DFT results

trigonal Cd6S2SeTe3 [P3m1] (+2% strain along [0001], no Poisson relaxation) was studied in hybrid DFT (HSE06), where its mean distance to the nearest neighbour equals 2.673 Å, its shortest distance from Se to its first shell of neighbours equals 2.683 Å and its longest distance from Se to its first shell of neighbours equals 2.704 Å.
Within r²SCAN + spin-orbit coupling, holes in antiperovskite Sr3PbO [Pm-3m] (remark: The undoped crystal's own electrons and holes change the coefficient by 10 μV/K or more up to 10¹⁹ per cm³ at 300 K, up to 10¹⁹ at 600 K and up to 10²⁰ at 900 K, and the second set's often at heavier doping and lower temperature too. Those values hang on the gap, and on giving electrons and holes the same relaxation time. r2SCAN usually makes a gap too narrow. HSE06 gives these bands a gap of 0.02 eV) is found to have a Seebeck coefficient at 300 K (doping 1e+18 per cm³) of 67 μV/K, a Seebeck coefficient at 300 K (doping 1e+19 per cm³) of 140 μV/K and a Seebeck coefficient at 300 K (doping 1e+20 per cm³) of 42 μV/K.